Simulation summary

| formula | symmetry | theory | result |
|---|---|---|---|
| ScOsSi | Pnma | r2SCAN | cell volume (Z = 4) 192.6 Å³; volume per atom 16.05 Å³ |
| NaCdBi | F-43m | PBEsol | cell volume (12 atoms) 352.0 Å³; volume per atom 29.33 Å³ |
| Sc7B8O3 | P-3m1 | r2SCAN | cell volume 186.5 Å³; number of formula units Z 1 |
| W<sub>3</sub>Se<sub>4</sub> | P6<sub>3</sub>/m | HSE06 | cell volume (Z = 2) 281.9 Å³ |